Computed values

Ca<sub>4</sub>PI<sub>5</sub> [C2/m, #12] by r²SCAN+rVV10 => atomic volume 35.1 Å³ per atom